compound & space group & system & theory & remark & defect formation energy E^f for a mid-gap Fermi level [eV] \\
\hline
CuPt-ordered Ga$_{0.5}$Al$_{0.5}$As & R3m & Ga-on-Al antisite (GaAl), Δμ at the growth limit of lowest defect ΔH$_{f}$ & r2SCAN with HSE06 band edges & - & -0.02 \\
thortveitite (Sc2Si2O7) & C2/m & F on O's site, site 8j at 0.24 0.16 0.21, in the growth that favours it most & r2SCAN with HSE06 band edges & - & -0.03 \\
SrZrO3 & Pnma & Sr on Zr's site, in the growth that favours it most & r2SCAN with HSE06 band edges & further charges may be stable & 0.99 \\
okayamalite (Ca$_{2}$SiB$_{2}$O$_{7}$) & - & Ca vacancy (VCa), Δμ at the growth limit of lowest defect ΔH$_{f}$ & r2SCAN with HSE06 band edges & - & 0.36 \\
La(CN2)F & Cmcm & interstitial F, in equilibrium with the phases into which the crystal would decompose & r2SCAN with HSE06 band edges & - & 3.62 \\
GaAl2P3 & Cc & Al on Ga's site, in the growth that favours it most & r2SCAN with HSE06 band edges & - & -0.01 \\
barium metasilicate & R-3m & O vacancy (VO), lattice site 18h, frac. coords 0.14 0.86 0.56, in the growth limit where the defect forms most readily & r2SCAN with HSE06 band edges & further charges may be stable & -0.40 \\
high-temperature monoclinic bismuth phosphate & - & substitutional F on the O site (FO), 2e site at (0.37, 0.25, 0.6), most favorable growth conditions for the defect & r2SCAN with HSE06 band edges & - & 0.20 \\
sodium arsenide & P6$_{3}$/mmc & substitutional Mg on the Na site (MgNa), 2b position, fractional coordinates 0, 0, 0.25, optimal growth conditions for forming the defect & r2SCAN with HSE06 band edges & - & -0.43 \\
rubidium hexachloroplatinate & Fm-3m & substitutional F on the Cl site (FCl), Δμ at the growth limit of lowest defect ΔH$_{f}$ & r2SCAN+rVV10 with HSE06 band edges & - & 0.20 \\
calcium thiogallate & Fddd & substitutional Mg on the Ga site (MgGa), lattice site 32h, frac. coords 0.09 0.3 0.25, in the growth limit where the defect forms most readily & r2SCAN with HSE06 band edges & further charges may be stable & 0.26 \\
Mg$_{5}$CdO$_{6}$ & C2/m & substitutional N on the O site (NO), Wyckoff position 4i (0.24, 0, 0.77), at the chemical potential limit that most favours the defect & r2SCAN with HSE06 band edges & - & 3.66 \\